Calculated properties

r2SCAN meta-GGA predicts that CsRbPa2Se6 (#11) has a unit cell volume of 690.8 Å³ and a number of formula units Z of 2. HSE06 hybrid DFT predicts that Sr2ZnO3 (Pnma) has a unit-cell volume of 351.2 Å³, a number of formula units Z of 4 and a volume per atom of 14.63 Å³. r2SCAN+U gives Ni2CrO5 (#141) a unit-cell volume of 370.9 Å³ and a number of atoms in the cell of 32. HSE06 hybrid DFT gives Mg2HfZrN4 (#10) a unit cell volume of 90.27 Å³ and a number of formula units Z of 1. r2SCAN meta-GGA gives CdSn4Se5 (#87) a unit cell volume of 532.4 Å³ and a number of atoms in the cell of 20. r2SCAN meta-GGA gives Hf4TiPd (#123) a cell volume (Z = 1) of 120.8 Å³. DFT-LDA gives SrCa4Mg (#123) a unit cell volume (6 atoms) of 221.6 Å³. HSE06 hybrid DFT gives V2Si2O7 (#2) a unit cell volume (Z = 1) of 118.0 Å³. r2SCAN+U predicts that MnSc2O4 (#227) has a cell volume V (56 atoms) of 691.0 Å³. r2SCAN meta-GGA gives CuAgHgSnSe2Te2 (#5) a cell volume V of 466.5 Å³, a number of formula units Z of 2 and a volume per atom of 29.16 Å³. PET-OMAD-S (machine-learned potential) gives SnSi7 (#25) a cell volume of 172.1 Å³ and a number of formula units Z of 1. r2SCAN+rVV10 gives chromatite (CaCrO4) a cell volume V of 322.3 Å³ and a number of formula units Z of 4.